{"compound": "BiPd6O8", "space_group": "Fm-3m, cubic", "method": "DFT (r2SCAN)", "nearest neighbours (Pd–O) [Å]": 2.01, "nearest neighbours (Bi–O) [Å]": 2.39}
{"compound": "ZnMnGa4Se8", "space_group": "C2, monoclinic", "method": "r2SCAN+rVV10", "nearest neighbours (Ga–Se) [Å]": 2.41, "nearest neighbours (Zn–Se) [Å]": 2.47, "nearest neighbours (Mn–Se) [Å]": 2.52}
{"compound": "Ba2PtGe", "space_group": "P21/m, monoclinic", "method": "DFT (r2SCAN)", "nearest neighbours (Pt–Ge) [Å]": 2.54, "nearest neighbours (Ba–Pt) [Å]": 3.18}
{"compound": "ZrTi2NiPd3As4", "space_group": "Pm", "method": "DFT (r2SCAN)", "nearest neighbours (Ni–As) [Å]": 2.32, "nearest neighbours (Pd–As) [Å]": 2.41, "nearest neighbours (Ti–As) [Å]": 2.53, "nearest neighbours (Zr–As) [Å]": 2.74}
{"compound": "Na3LaHo2Se6", "space_group": "C2/m", "method": "r2SCAN+rVV10", "nearest neighbours (Ho–Se) [Å]": 2.86, "nearest neighbours (Na–Se) [Å]": 2.94, "nearest neighbours (La–Se) [Å]": 2.98}
{"compound": "Ba6Rh2IBr3", "space_group": "C2/m, monoclinic", "method": "r2SCAN+rVV10", "nearest neighbours (Ba–Rh) [Å]": 2.69, "nearest neighbours (Ba–Br) [Å]": 3.31, "nearest neighbours (Ba–I) [Å]": 3.47}
{"compound": "Na2Ni(SeO4)2·2H2O", "space_group": "P-1, triclinic", "method": "r2SCAN+U", "nearest neighbours (H–O) [Å]": 0.98, "nearest neighbours (Se–O) [Å]": 1.62, "nearest neighbours (Ni–O) [Å]": 2.01, "nearest neighbours (Na–O) [Å]": 2.35}
{"compound": "La3ZnN", "space_group": "Pnma, orthorhombic", "method": "r2SCAN+rVV10", "nearest neighbours (La–N) [Å]": 2.56, "nearest neighbours (La–Zn) [Å]": 3.01}
{"compound": "C8H8NO9Pr", "space_group": "P-1, triclinic", "method": "r2SCAN+rVV10", "nearest neighbours (H–O) [Å]": 0.97, "nearest neighbours (N–H) [Å]": 1.03, "nearest neighbours (H–C) [Å]": 1.08, "nearest neighbours (C–O) [Å]": 1.25, "nearest neighbours (C–C) [Å]": 1.37, "nearest neighbours (Pr–O) [Å]": 2.46}
{"compound": "Rb2MnF5", "space_group": "P4/mmm, tetragonal", "method": "r2SCAN+U", "nearest neighbours (Mn–F) [Å]": 1.87, "nearest neighbours (Rb–F) [Å]": 2.99}
{"compound": "Ag3Au8In2", "space_group": "Cmmm, orthorhombic", "method": "DFT (r2SCAN)", "nearest neighbours (Au–Au) [Å]": 2.75, "nearest neighbours (Ag–Au) [Å]": 2.83, "nearest neighbours (Au–In) [Å]": 2.83}
{"compound": "Ce3PuO8", "space_group": "Cmmm, orthorhombic", "method": "r2SCAN+U", "nearest neighbours (Pu–O) [Å]": 2.34, "nearest neighbours (Ce–O) [Å]": 2.35}
{"compound": "Sr5SiO4Br6", "space_group": "C2/c", "method": "DFT (r2SCAN)", "nearest neighbours (Si–O) [Å]": 1.63, "nearest neighbours (Sr–O) [Å]": 2.48, "nearest neighbours (Sr–Br) [Å]": 3.02}
{"compound": "Ta2CrB2", "space_group": "P4/mbm, tetragonal", "method": "DFT (r2SCAN)", "nearest neighbours (B–B) [Å]": 1.86, "nearest neighbours (Ta–B) [Å]": 2.37, "nearest neighbours (Cr–B) [Å]": 2.39}
{"compound": "ZrCuInGa", "space_group": "Pmmm, orthorhombic", "method": "DFT (r2SCAN)", "nearest neighbours (Cu–In) [Å]": 2.86, "nearest neighbours (Zr–Ga) [Å]": 2.86}
{"compound": "Hf4AuSnN2", "space_group": "P-6m2, hexagonal", "method": "DFT (r2SCAN)", "nearest neighbours (Hf–N) [Å]": 2.24, "nearest neighbours (Hf–Au) [Å]": 2.89, "nearest neighbours (Hf–Sn) [Å]": 3.02}
{"compound": "Ga4O3(BO3)2", "space_group": "C2/m, monoclinic", "method": "DFT (r2SCAN)", "nearest neighbours (B–O) [Å]": 1.38, "nearest neighbours (Ga–O) [Å]": 1.77}
{"compound": "C14H18CuIN4S2", "space_group": "C2/c, monoclinic", "method": "r2SCAN+rVV10", "nearest neighbours (H–C) [Å]": 1.08, "nearest neighbours (N–C) [Å]": 1.32, "nearest neighbours (C–S) [Å]": 1.75, "nearest neighbours (N–Cu) [Å]": 1.97, "nearest neighbours (Cu–I) [Å]": 2.53}
{"compound": "Mn3B7O13Cl", "space_group": "F-43c, cubic", "method": "r2SCAN+U", "nearest neighbours (B–O) [Å]": 1.43, "nearest neighbours (Mn–O) [Å]": 2.11, "nearest neighbours (Mn–Cl) [Å]": 3.06}
{"compound": "EuBe2P2", "space_group": "P-3m1, trigonal", "method": "DFT (r2SCAN)", "nearest neighbours (Be–P) [Å]": 2.24, "nearest neighbours (Eu–P) [Å]": 2.93}
{"compound": "Y7RhS5", "space_group": "Cmcm, orthorhombic", "method": "DFT (r2SCAN)", "nearest neighbours (Y–S) [Å]": 2.72, "nearest neighbours (Y–Rh) [Å]": 2.78}
{"compound": "BaMgCu", "space_group": "P-62m", "method": "DFT (r2SCAN)", "nearest neighbours (Mg–Cu) [Å]": 2.83, "nearest neighbours (Ba–Cu) [Å]": 3.30}
{"compound": "LiInP2O7", "space_group": "P21, monoclinic", "method": "DFT (r2SCAN)", "nearest neighbours (P–O) [Å]": 1.51, "nearest neighbours (Li–O) [Å]": 1.97, "nearest neighbours (In–O) [Å]": 2.10}
{"compound": "La2NiAl4Ge2", "space_group": "I4/mmm, tetragonal", "method": "DFT (r2SCAN)", "nearest neighbours (Ni–Al) [Å]": 2.48, "nearest neighbours (Al–Ge) [Å]": 2.74, "nearest neighbours (La–Ge) [Å]": 3.08}
{"compound": "C24H22N4O8S2", "space_group": "P-1, triclinic", "method": "r2SCAN+rVV10", "nearest neighbours (H–O) [Å]": 0.97, "nearest neighbours (H–N) [Å]": 1.05, "nearest neighbours (C–H) [Å]": 1.08, "nearest neighbours (C–O) [Å]": 1.25, "nearest neighbours (C–N) [Å]": 1.34, "nearest neighbours (C–C) [Å]": 1.37}
{"compound": "telluronevskite (Bi3TeSe2)", "space_group": "P-3m1", "method": "r2SCAN+rVV10", "nearest neighbours (Bi–Se) [Å]": 2.87, "nearest neighbours (Bi–Bi) [Å]": 3.01, "nearest neighbours (Bi–Te) [Å]": 3.05}
{"compound": "Rb2BiNpS4", "space_group": "P2/m", "method": "r2SCAN+rVV10", "nearest neighbours (Np–S) [Å]": 2.83, "nearest neighbours (Bi–S) [Å]": 2.86, "nearest neighbours (Rb–S) [Å]": 3.30}
{"compound": "Y6BiSe3S2", "space_group": "C2/m, monoclinic", "method": "DFT (r2SCAN)", "nearest neighbours (Y–S) [Å]": 2.74, "nearest neighbours (Y–Se) [Å]": 2.81, "nearest neighbours (Y–Bi) [Å]": 3.00}
{"compound": "Ti4MnBi2", "space_group": "I4/mcm", "method": "DFT (r2SCAN)", "nearest neighbours (Mn–Mn) [Å]": 2.52, "nearest neighbours (Ti–Mn) [Å]": 2.58, "nearest neighbours (Ti–Bi) [Å]": 2.91}
{"compound": "MgZrRuRh", "space_group": "P4mm, tetragonal", "method": "DFT (r2SCAN)", "nearest neighbours (Zr–Ru) [Å]": 2.73, "nearest neighbours (Mg–Rh) [Å]": 2.75}
{"compound": "CaPd4Ag", "space_group": "F-43m, cubic", "method": "DFT (r2SCAN)", "nearest neighbours (Pd–Pd) [Å]": 2.65, "nearest neighbours (Ca–Pd) [Å]": 3.11, "nearest neighbours (Pd–Ag) [Å]": 3.11}
{"compound": "Na4TlRh3O8", "space_group": "R-3m, rhombohedral", "method": "DFT (r2SCAN)", "nearest neighbours (Rh–O) [Å]": 2.08, "nearest neighbours (Tl–O) [Å]": 2.26, "nearest neighbours (Na–O) [Å]": 2.28}